Simulation summary

According to r²SCAN, BaPdBi2 (Cmcm, #63) (at the lattice parameters of BaPdSb2) has a calculated energy band gap of 0.00 eV.
At the r2SCAN+U level, FeMoF6 (P2/m, #10) (remark: the magnetic order is undecided) shows a total magnetic moment per atom of 0.17 μ_B/atom.
At the r2SCAN+rVV10 shifted to the HSE06 gap level, C17H17ClN2O3 (P-1, #2) shows a principal refractive index at 589 nm (52° from a) of 1.68, a refractive index at 589 nm at 23° to the c axis of 1.74 and a principal refractive index at 589 nm (30° from b) of 1.97.
According to r2SCAN shifted to the HSE06 gap, cubic double perovskite Ba2ZnReO6 has a η_max of an ideal 0.5 μm thick solar cell (direct transitions only) of 22.2 %.
According to r²SCAN, Ru5AlGe4 (P4/mmm) has a formation energy from the elements of -0.35 eV per atom.
At the HSE06+D3 level, RhScBr6 (C2, #5) (at the lattice parameters of RhAlBr6) shows a calculated Eg^dir of 3.073 eV.
At the r2SCAN with HSE06 band edges level, a scandium monosilicide/gallium nitride (000-1) stack (remark: this method failed its lab check) shows an Ec − EF at the interface of 0.72 eV and an EF − Ev at the interface of 2.43 eV.
At the HSE06 level, RhPdP (F-43m, #216) shows a calculated energy band gap of 0.00 eV.
According to r2SCAN+rVV10, P3_121 beryllium fluoride (10-10) on top of P4_2/mnm zinc antimonate (101) has a work per unit area to separate the interface into two free surfaces of 1.69 J m⁻², a d_min (film–substrate) of 1.56 Å and a dipole potential step across the interface of 0.527 eV.
According to LDA, Sn2Si2CGe3 (Amm2) (-4.5% uniaxial strain along [001]) (remark: without LO-TO splitting) has a highest-frequency Γ mode without LO–TO splitting of 538 1/cm.
According to LDA (VWN), IrCo7 (Fm-3m, #225) has a total magnetic moment per atom of 1.44 μ_B/atom.
According to r2SCAN with HSE06 band edges, a N-site vacancy (VN) in barium cyanamide (R-3c, #167) (remark: further charges may be stable; By its imaginary polar vibration the perfect crystal would distort at 0 K, and these numbers are for the undistorted form) has an unpaired-electron count n_unp at a net charge of +1 of 0.00 and an unpaired-electron count n_unp at a net charge of 0 of 1.
At the r2SCANh level, Sn8O8(TeO4)(SO4)7 (C2, #5) shows a total magnetic moment per atom of 0.00 μ_B/atom.
According to r2SCAN+rVV10, LaZnSiSb (P-3m1, #164) has a mass density of 6.08 g/cm^3, a decomposition energy ΔEd (compound minus competing phases) of 125 meV/atom, an energy of cohesion of 4.03 eV per atom and an electronic DOS g(EF) of 0.23 per eV per atom.
At the r²SCAN level, Ca2RhPdP2 (Pmc21) shows an optical absorption per unit volume of a small spherical particle in water between 400 and 700 nm of 15 μm²/μm³ and an optical absorption per unit volume of a small spherical particle in water between 700 and 1350 nm of 2.8 μm²/μm³.
According to r2SCAN+rVV10, Ag2HgSiTe3Se (Cm) has a hole mass along the b-axis of 0.15 m_0, a m* of holes at 8° from the normal to (001) of 0.51 m_0 and a hole band mass in a direction inclined at 8° to [100] of 2.8 m_0.
According to r2SCAN+U, Cs2KCoF6 (001) (Immm, #71) (outermost layer a half-occupied layer of Cs, subsurface F, from the bulk band edges) has a surface ionization potential (IP) of 5.85 eV.
At the BEEF-vdW level, V3Mo4 (100) (I4/mmm, #139) (t_film = 4.6 Å) (remark: doubtful: it includes the strain energy of another functional's geometry) shows an E_surf of 3.23 J m⁻².
According to r2SCAN shifted to the HSE06 gap, Ag4O2N2S (Pna2_1, #33) has a calculated onset energy in excess of the band gap Eg of 0.73 eV, a lowest photon energy with direct absorption coefficient α_dir ≥ 10 μm⁻¹ of 2.98 eV, a direct-transition absorption coefficient α(589 nm) of 0.20 per μm and a η_max of an ideal 0.5 μm thick solar cell (direct transitions only) of 11.0 %.
According to r²SCAN, 121Sb Mössbauer spectroscopy of Hf2ZrNi4Bi2Sb2 (I-42m, #121) has a δ(Sb) relative to InSb of 2.17 mm/s, an e²qQ for Sb of -2.50 mm/s, a principal component of the electric field gradient at the antimony site of 5.71 ×10²¹ V/m² and an asymmetry parameter η of the Sb EFG tensor of 0.01.
At the r²SCAN level, Sm2Ta2O7Cl2 (C2/m, #12) shows a volume per atom of 14.4 Å³/atom.
According to r²SCAN, Cu3Al (P4/mmm, #123) has an average interband ε₂ between 800 and 2500 nm of 3.3.
At the HSEsol level, Ta5WMo6 (Immm) shows a volume per atom of 16.0 Å³/atom.
According to r²SCAN, HfGa2Al3 (P-4m2, #115) has a size of the Ga NMR quadrupolar coupling CQ of 35.2 MHz and a highest Ga NQR frequency of 18.2 MHz.